Computed values

When LaScCO [R3m] is calculated with GGA-PBEsol, the unit cell volume (hexagonal axes, 12 atoms) is 179.6 Å³. When cubic Ca2AgSn [No. 225] is calculated with rev-vdW-DF2, the cell volume V (Z = 4) is 417.9 Å³ and the volume per atom is 26.12 Å³. We ran GGA-PBEsol on CaCrSe4 [I41/amd] and found that its cell volume is 649.3 Å³ and its number of formula units Z is 4. We ran PW91 on tetragonal AuCu2AsTe4 [No. 111] and found that its cell volume V (Z = 1) is 232.5 Å³ and its volume per atom is 29.07 Å³. When antifluorite magnesium silicide is calculated with HSE06, the unit-cell volume is 254.5 Å³ and the number of atoms in the cell is 12. When trigonal Ba10Ru6O31 [No. 157] is calculated with r²SCAN, the unit cell volume is 805.1 Å³ and the number of formula units Z is 1. When orthorhombic ordered Cd0.25Zn0.75S0.25Te0.75 [No. 38] is calculated with Stillinger-Weber (force field), the conventional cell volume is 438.5 Å³ and the number of atoms in the cell is 16. When tetragonal HgMoNi2 [No. 123] is calculated with GGA-PBEsol, the conventional cell volume is 55.26 Å³ and the number of atoms in the cell is 4. We ran GGA-PBEsol on orthorhombic Pt2Ni2CuRu3 [No. 69] and found that its volume of the conventional unit cell (Z = 4) is 412.6 Å³. When spinel MgAl2Se4 is calculated with optB86b-vdW, the unit cell volume (Z = 8) is 1255 Å³. We ran r²SCAN+rVV10 on GaAlSe3 [R3m] and found that its volume of the unit cell (hexagonal axes) is 342.6 Å³, its number of formula units Z is 3 and its volume per atom is 22.84 Å³. When WV2O6 [P42/mnm] is calculated with PET-OMat-S (machine-learned potential), the volume of the conventional unit cell (Z = 2) is 202.3 Å³ and the volume per atom is 11.24 Å³. We ran r²SCAN on tetragonal Nd2Ru2Al2B [No. 139] and found that its cell volume V (Z = 2) is 274.0 Å³. When tetragonal InAlHf2O6 [No. 123] is calculated with r²SCAN, the cell volume V is 131.7 Å³, the number of formula units Z is 1 and the volume per atom is 13.17 Å³. When trigonal Li14Mn2O9 [No. 147] is calculated with PET-OMat-S (machine-learned potential), the unit-cell volume (25 atoms) is 241.9 Å³. We ran MACE-MPA-0 (machine-learned potential) on BaPdAg2Ga4 [R-3m] and found that its volume of the conventional unit cell (hexagonal axes, Z = 3) is 509.8 Å³ and its volume per atom is 21.24 Å³. When rhombohedral ordered AlP0.5Sb0.5 [No. 160] is calculated with AM05, the conventional cell volume (hexagonal axes) is 296.6 Å³, the number of atoms in the cell is 12 and the volume per atom is 24.72 Å³. We ran PET-OMat-S (machine-learned potential) on cubic Mn2GaGe [No. 225] and found that its unit cell volume (Z = 4) is 206.6 Å³. We ran MACE-MPA-0 (machine-learned potential) on cubic beryllium oxide [No. 216] and found that its unit cell volume is 56.24 Å³ and its number of atoms in the cell is 8. We ran PET-OMAD-S (machine-learned potential) on tetragonal VZrTiN3 [No. 107] and found that its volume of the conventional unit cell is 120.1 Å³ and its number of formula units Z is 2. When Cu2MgO4 [I41/amd] is calculated with r²SCAN, the unit cell volume is 314.7 Å³, the number of formula units Z is 4 and the volume per atom is 11.24 Å³. We ran r²SCAN on zinc-blende BeSe [F-43m] and found that its unit cell volume (Z = 4) is 137.6 Å³. When orthorhombic NiPtS2 [No. 26] is calculated with r²SCAN+rVV10, the unit cell volume (48 atoms) is 750.7 Å³ and the volume per atom is 15.64 Å³. We ran r²SCAN+D4 on TaNbI8 [Cc] and found that its cell volume is 1489 Å³ and its number of atoms in the cell is 40. We ran OFR2 on tetragonal Rb2ZnSiTe4 [No. 121] and found that its conventional cell volume is 524.3 Å³ and its number of atoms in the cell is 16. We ran AM05 on CaY2Pt3 [P4/mmm] and found that its conventional cell volume (Z = 1) is 124.0 Å³. We ran r²SCAN on tetragonal Zr5Ga2Sn [No. 140] and found that its unit-cell volume is 681.0 Å³, its number of atoms in the cell is 32 and its volume per atom is 21.28 Å³. We ran SevenNet-0 (machine-learned potential) on ilmenite-type zinc metagermanate and found that its cell volume V (hexagonal axes, Z = 6) is 310.5 Å³. We ran SevenNet-l3i5 (machine-learned potential) on cubic MgYPdAg [No. 216] and found that its volume of the conventional unit cell (16 atoms) is 326.8 Å³. We ran r²SCAN+U on double perovskite Sr2FeSbO6 [No. 14] and found that its volume of the conventional unit cell (Z = 2) is 249.6 Å³. We ran HSE06 on orthorhombic GdCuO3 [No. 62] and found that its conventional cell volume (Z = 4) is 235.2 Å³. When tetragonal boron monosulfide [No. 87] is calculated with r²SCAN+rVV10, the unit cell volume (32 atoms) is 431.0 Å³ and the volume per atom is 13.47 Å³.